* GaIn3As4 (space group No. 115): PET-OMat-S (machine-learned potential) ΔEf -0.24 eV/atom